According to r2SCAN+rVV10, rhombohedral Bi$_{6}$WO$_{12}$ (No. 148) has an electron DOS mass of 2.67 m_e, a density of states effective mass of holes m$_{dh}$ of 2.35 m_e, a minimum energy separation to the next conduction band for states near the CBM of 0.19 eV, a lightest principal electron mass of 1.08 m_e, a largest principal value of the conduction-band effective mass tensor of 1.21 m_e and an abs(E$_{c}$↑ − E$_{c}$↓) of 0.00 eV.